{"formula": "CdHSI", "sg": "Pmn2₁", "xc": "vdW-DF3-opt2", "total magnetic moment per formula unit [μB]": 0.00}
{"formula": "IrNi₃", "sg": "R3̄m", "xc": "r2SCAN+rVV10", "net magnetic moment per formula unit [μB]": 3.09}
{"formula": "SmCuAsO", "sg": "P4/nmm", "xc": "HSE06", "remark": "4f moments left out", "total magnetic moment [μB per formula unit]": 0.00}
{"formula": "Na₃Tl₅S₈", "sg": "C2", "xc": "r2SCAN", "net moment [μB/formula unit]": 0.00}
{"formula": "FeIr₆Cu", "sg": "P4/mmm", "xc": "LAK", "remark": "another spin order may be lower", "total spin moment [μB per formula unit]": 5.83}
{"formula": "Sm3Ir4Ga4", "sg": "Immm", "xc": "PBE", "remark": "4f moments left out", "net moment per formula unit [μB]": 0.00}
{"formula": "MnNi₁₄Sn", "sg": "P4/mmm", "xc": "r2SCAN+rVV10", "remark": "another spin order may be lower", "net moment [μB per formula unit]": 12.14}
{"formula": "NbCrGe", "sg": "P-62m", "xc": "PBEsol", "total spin moment [μB/formula unit]": 0.00}